First-principles data

compound & symmetry & case & functional & formation energy E$_{f}$ of the most favorable swap defect between two different elements [eV] \\
\hline
SnK$_{2}$Te$_{5}$ & #140 & elements: metals & r²SCAN+rVV10 & 1.33 \\
GaScBa$_{2}$Se$_{5}$ & #36 & elements: metals & r²SCAN & 1.19 \\
ScZn2 & P6/mmm & elements: metals & r²SCAN & 2.31 \\
niobium digermanide & #70 & elements: metals & r²SCAN & 3.69 \\